Compound; Symmetry; Case; Functional; Result
orthorhombic Cu₂SiO₃; Cmc2₁; -; DFT (PBE); heat of formation -1.41 eV per atom
AsTe; Fm-3m; -; PBEsol, at 300 K with vibrations; mean atomic volume at T = 300 K from the PBEsol functional with lattice vibrations 25.43 Å^3/atom
GaAlS2; P3m1; temperature: 300, bands: hse06, carriers: holes, doping: 19; perturbation theory (r2SCAN); AMSET input high-frequency relative permittivity 5.5
half-Heusler LiInGe; F-43m; -; DFT (r2SCAN); V/N 21.0 Å^3/atom
tetragonal LiFeF₄; I4₁md; -; r2SCAN+rVV10; "mass density 3.64 g/cc; decomposition energy (negative if stable) -3 meV atom⁻¹; cohesive energy 4.51 eV per atom"
tetragonal Al₂AsSb; P-4m2; +1.5% biaxial strain in the (001) plane; PBE+D3(BJ); "orientationally averaged effective hole mass (harmonic average) 0.181 m0; E_strained − E_unstrained 3.216 meV atom⁻¹; mean biaxial stress (tension positive) 1.322 GPa"
orthorhombic K₂Pt₃Se₄; Fmmm; -; hybrid DFT (HSE06); computed electronic band gap 1.64 eV
orthorhombic NaTiO(BO₃); Pnma; -; DFT (r2SCAN); V/N 11.1 Å^3/atom
monoclinic CsAuO₂; C2/c; -; DFT (r2SCAN); heat of formation -0.89 eV per atom
NaMnAlAs2; P-4m2; -; DFT (r2SCAN); computed electronic band gap 1.57 eV
NASICON-type Na₄Zr₂Si₃O₁₂; -; -; DFT (r2SCAN); "high-frequency dielectric constant 2.93; wavenumber of the softest optical phonon 43 cm⁻¹; highest optical phonon frequency for q → 0 including the nonanalytic term 1103 cm⁻¹; dielectric factor 1/ε∞ − 1/ε0 in the Fröhlich coupling 0.258"
triclinic VTcCl₅F; P1; -; r2SCAN+U; magnetization M 0.00 μB per atom
hexagonal NaSrSb; P-62m; -; DFT (PBE); "mass density 3.98 g/cc; decomposition energy (negative if stable) -77 meV atom⁻¹; cohesive energy 2.64 eV per atom"
hexagonal CaScGeH; P-6m2; -; PET-OMAD-S (machine-learned potential); heat of formation -0.59 eV per atom
trigonal AsSeI; P3m1; -; diffusion Monte Carlo on cohesion (with LDA's fixed nodes, against r2SCAN+rVV10); cohesive energy correction ΔE_coh from diffusion quantum Monte Carlo -0.26 eV per atom
monoclinic PtSSe; P2₁/m; 2D sheet, 3 layers; PBE+D3(BJ); cleavage energy Ecl 0.63 J/m2